- Li2BaPH (Cmcm, orthorhombic): r2SCAN shifted to the HSE06 gap theoretical onset above band gap 0.36 eV, onset of direct absorption at 10 per μm 2.78 eV, direct absorption at 589 nm 0.57 per μm, efficiency of an ideal solar cell 0.5 μm thick by direct absorption 15.5 %
- rubidium potassium cobalt oxide (RbKCoO3) (P21/m, monoclinic): r2SCAN+U shifted to the HSE06 gap theoretical onset above band gap 0.31 eV, onset of direct absorption at 10 per μm 2.81 eV, direct absorption at 589 nm 0.00 per μm, efficiency of an ideal solar cell 0.5 μm thick by direct absorption 11.1 %
- cobalt rhodium sulfide (Co2RhS4) (Imma, orthorhombic): r2SCAN shifted to the HSE06 gap theoretical onset above band gap 0.03 eV, onset of direct absorption at 10 per μm 1.61 eV, direct absorption at 589 nm 75 per μm, efficiency of an ideal solar cell 0.5 μm thick by direct absorption 31.0 %
- SrCaBiI (R-3m): r2SCAN shifted to the HSE06 gap + SOC theoretical onset above band gap 0.19 eV, onset of direct absorption at 10 per μm 2.43 eV, direct absorption at 589 nm 0.00 per μm, efficiency of an ideal solar cell 0.5 μm thick by direct absorption 16.6 %
- Ag3BiSb2S6 (P-1): r2SCAN shifted to the HSE06 gap theoretical onset above band gap 0.18 eV, onset of direct absorption at 10 per μm 2.57 eV, direct absorption at 589 nm 0.98 per μm, efficiency of an ideal solar cell 0.5 μm thick by direct absorption 19.1 %
- TeAt3 (C2/m): r2SCAN shifted to the HSE06 gap + SOC theoretical onset above band gap 0.21 eV, onset of direct absorption at 10 per μm 1.46 eV, direct absorption at 589 nm 52 per μm, efficiency of an ideal solar cell 0.5 μm thick by direct absorption 26.9 %
- potassium manganese rhodium sulfide (K3MnRh3S8) (R-3m, rhombohedral): r2SCAN shifted to the HSE06 gap theoretical onset above band gap 0.16 eV, onset of direct absorption at 10 per μm 1.77 eV, direct absorption at 589 nm 11 per μm, efficiency of an ideal solar cell 0.5 μm thick by direct absorption 28.9 %
- CsNpTe2 (P63/mmc): r2SCAN+rVV10 shifted to the HSE06 gap theoretical onset above band gap 0.45 eV, onset of direct absorption at 10 per μm 2.24 eV, direct absorption at 589 nm 7.0 per μm, efficiency of an ideal solar cell 0.5 μm thick by direct absorption 17.8 %